Simulation summary

Bi2GeO5 (Cmc21, #36), Ge 3d core-level photoemission, reference: germanium, in space group 227 | r2SCAN | binding energy relative to the valence band maximum 28.94 eV | binding energy shift ΔE_B -0.42 eV | initial-state component of the XPS chemical shift -1.31 eV | final-state relaxation component of ΔBE 0.89 eV
Zn8TeSe7 (F-43m, #216), Te 3d5/2 core-level photoemission | HSE06 | binding energy relative to the valence band maximum 568.67 eV
SnGe3O8 (Immm, #71), Ge 3d core-level photoemission, reference: germanium, in space group 227 | r2SCAN | binding energy relative to the valence band maximum 29.57 eV | binding energy shift ΔE_B 0.21 eV | initial-state component of the XPS chemical shift -0.72 eV | final-state relaxation component of ΔBE 0.93 eV
delafossite AgAlO2 (R-3m), O 1s core level | HSE06 | binding energy relative to the valence band maximum 527.94 eV
spinel MnFe2O4, Mn 2p3/2 core-level photoemission | r2SCAN+U | binding energy relative to the valence band maximum 641.93 eV
rhombohedral BaTiO3, Ba 3d5/2 core-level photoemission | HSE06 | binding energy relative to the valence band maximum 772.41 eV
Ca3Fe3N5 (calcium iron nitride) (P-1, #2), Ca 2p3/2 core-level photoemission | HSE06 | binding energy relative to the valence band maximum 344.02 eV
Ba3In2O6 (barium indium oxide) (I4/mmm, #139), In 3d5/2 core-level photoemission | HSE06 | binding energy relative to the valence band maximum 439.80 eV
Rb2Hg3Te4 (Pbcn), Te 3d core level, reference: NiTe2, in space group 164 | r2SCAN | binding energy relative to the valence band maximum 571.78 eV | binding energy shift ΔE_B -0.84 eV | initial-state component of the XPS chemical shift -1.60 eV | final-state relaxation component of ΔBE 0.76 eV
BaSr3Ti4O12 (barium strontium titanium oxide) (I4mm, #107), Ba 3d core-level photoemission, reference: barium, in space group 229 | r2SCAN | binding energy relative to the valence band maximum 777.12 eV | binding energy shift ΔE_B -3.38 eV | initial-state component of the XPS chemical shift -5.09 eV | final-state relaxation component of ΔBE 1.71 eV
cuprite Cu2O, O 1s core-level photoemission | HSE06 | binding energy relative to the valence band maximum 529.41 eV
Ag2ZnSiO4 (Pc, #7), Zn 2p3/2 core-level photoemission | HSE06 | binding energy relative to the valence band maximum 1016.79 eV